Simulation summary

Calculations on a substitutional aluminum impurity at the gallium site (Al_Ga) (site 2 of 7) in ordered In0.125Ga0.875N in Pm, monoclinic (1 out of 14) with vdW-DF (remark: doubtful: it includes the strain energy of another functional's geometry) yield a substitution energy of -2.20 eV. With DFT-r2SCAN, we obtain for Al3MnTa2 in R-3m, rhombohedral a Mn–Al nearest-neighbor distance of 2.51 angstrom and a Ta–Al nearest-neighbor distance of 2.95 angstrom. With SevenNet-0 (machine-learned potential), we obtain for SnIr2 in Pnma, orthorhombic a VRH shear modulus G of 31.01 GPa, an E_Hill of 88.58 GPa, a Poisson's ratio from the Hill-averaged bulk and shear moduli of 0.428, an isotropic aggregate VP of 3.818 km s⁻¹, a speed of sound (shear waves, polycrystal) of 1.353 km s⁻¹ and a Debye temperature derived from elastic moduli of 180.0 K. With DFT-r2SCAN, we obtain for LaHfNi2Al4 in Amm2 a spectral extent of optical hyperbolicity of 0.00 eV and a mean ε2 over 800–2500 nm (interband only, no Drude term) of 33. With rVV10, we obtain for ordered Hf0.5Ti0.5S2 in C2/c, monoclinic (with the lattice vectors of HfZrS4) a minimum optical phonon frequency ω_min at the Γ point (imaginary modes negative) of -53.55 1/cm. Calculations on Cu4LaO4 in P4/mmm, tetragonal (spin-unpolarized) with r2SCAN+rVV10 yield a density of 5.79 g/cc, a cohesive energy of 4.99 eV atom⁻¹ and a density of states at the Fermi level of 0.352 per eV per atom. With DFT-r2SCAN, we obtain for Sr2Cu3P4 in Ibam a volume per atom of 18.3 A^3/atom. Calculations on tristrontium aluminate in R3c, rhombohedral with DFT-r2SCAN yield a shear modulus G of 47 GPa and an E-modulus of 122 GPa. With DFT-r2SCAN, we obtain for ZrCu2Te2S (40-1) in C2/m, monoclinic (terminated by Te over half a plane of Cu and Te, from the bulk band edges) a surface electron affinity χ of 4.16 eV. With MACE-MPA-0 (machine-learned potential), we obtain for Sn2SrTe3 in P-3m1, trigonal a minimum optical phonon frequency ω_min at the Γ point (imaginary modes negative) of 18.77 1/cm. With r2SCAN+rVV10, we obtain for C18H22CuN4O8 in P-1, triclinic a net magnetization of 0.02 μ_B/atom. Calculations on AlCa3N3 in P2_1/c, monoclinic with DFT-r2SCAN yield a wavenumber shift per unit pressure of the highest-lying mode of 6.9 cm-1/GPa, a Grüneisen parameter γi of the highest-wavenumber mode of 1.00, a γ_min for phonon modes with ω ≥ 50 cm-1 of 0.1 and a B of 102 GPa.